First-principles data

Th2CI3 (C2/m)
functional: r²SCAN
remark: the magnetic order is undecided
total spin moment: 0.27 μB/formula unit

AgSnF6 (P-1)
functional: r²SCAN
remark: the magnetic order is undecided
total magnetic moment: 1.00 μB/formula unit

VH4O2I2 (C2/m)
functional: HSE
remark: another spin order may be lower
net moment: 3.00 μB/formula unit

LaVTe4 (P2/m)
functional: rVV10
remark: another spin order may be lower
magnetic moment: 1.38 μB/formula unit

NaV8S10 (Pmm2)
functional: r²SCAN
remark: the magnetic order is undecided
total spin moment: 0.00 μB per formula unit

Ti5VGa6 (Immm)
functional: r²SCAN
total spin moment: 0.00 μB/formula unit

MgBe2N2 (P-3m1)
functional: HSEsol
net moment per formula unit: 0.00 μB

Cs2LiFeC6N6 (Fm-3m)
functional: PBEsol+SOC
magnetic moment: 1.00 μB/formula unit

SrIF5 (Cm)
functional: PBE0
net moment per formula unit: 0.00 μB

ZrSn(BO3)2 (R-3)
functional: HSE
total spin moment per formula unit: 0.00 μB

FeMoSi2 (P21)
functional: DFT-LDA
remark: other calculations of this phase find no net moment
total spin moment per formula unit: 0.50 μB

Fe6ZnGe (P4/mmm)
functional: DFT-LDA
remark: another spin order may be lower
total spin moment: 12.72 μB/formula unit

KVOS (Pmm2)
functional: r²SCAN
remark: another spin order may be lower
net magnetic moment per formula unit: 2.0 μB

AgZn2GaSe4 (I-42m)
functional: r2SCAN+rVV10
net magnetic moment per formula unit: 0.00 μB

BP (R3m)
functional: r2SCAN+rVV10
magnetic moment per formula unit: 0.00 μB

La2Te5 (Cmcm)
functional: r2SCAN+rVV10
total magnetic moment per formula unit: 0.00 μB

Ti6BiSb (Amm2)
functional: r²SCAN
net moment: 0.00 μB/formula unit

LaRhPdSn2 (P21/m)
functional: r²SCAN
total spin moment: 0.00 μB/formula unit

NbFeAs (Pnma)
functional: r²SCAN
net moment: 0.00 μB per formula unit

MnCu2Ni (P4/mmm)
functional: r²SCAN
total magnetic moment: 4.79 μB per formula unit

HgGa2Te2 (P-6m2)
functional: r2SCAN+rVV10
net moment per formula unit: 0.00 μB

ScRh2In (Fm-3m)
functional: r²SCAN
total spin moment: 0.00 μB per formula unit

LaRuBiO6 (P312)
functional: HSE
remark: another spin order may be lower
total magnetic moment: 2.00 μB/formula unit

Na2Co2Ge2O7 (Ama2)
functional: PBE+U
net magnetic moment: 0.00 μB/formula unit

Li2NiSnO4 (P2/m)
functional: r²SCAN
magnetic moment: 0.00 μB/formula unit

SrPdGa3 (Cmcm)
functional: r2SCAN+rVV10
net magnetic moment per formula unit: 0.00 μB

LiBa2GaP2S (I-4m2)
functional: r²SCAN
magnetic moment: 0.00 μB per formula unit

ZrV3S5Te3 (P3m1)
functional: DFT-LDA
remark: another spin order may be lower
magnetic moment: 1.98 μB per formula unit

NiB (Cmcm)
functional: GGA-PBE
net moment: 0.00 μB/formula unit

FeCo3Pd3 (Imm2)
functional: HSE
remark: another spin order may be lower
net moment: 10.22 μB per formula unit

Y3NiHfN5 (C2/m)
functional: r²SCAN
total magnetic moment per formula unit: 0.00 μB

melilite-type Ba2MgSi2O7
functional: HSE
net moment: 0.00 μB/formula unit